DFT results

## Cr3Fe2Si3 in Ibam
PBE results
net magnetic moment: 0.00 μB/formula unit

## NiP3O9 in Pbcm
r²SCAN+U results
total magnetic moment: 0.00 μB per formula unit

## Eu2FeSbO7 in Imma
r²SCAN+U results
magnetic moment: 12.00 μB/formula unit

## Fe4CoB2P in I4/mcm
r2SCAN results
net moment: 9.38 μB/formula unit

## RbMgSb in P6_3/mmc
HSEsol results
magnetic moment: 0.00 μB/formula unit

## NiAl2Cl8 in C2/c
r²SCAN+U+rVV10 results
remark: the magnetic order is undecided
net moment: 0.00 μB/formula unit

## SmPd6In in I4/mmm
PBEsol results
remark: 4f moments left out
total magnetic moment: 0.00 μB per formula unit

## Na2La2Th5 in P-3m1
r²SCAN+rVV10 results
remark: the magnetic order is undecided
magnetic moment per formula unit: 0.25 μB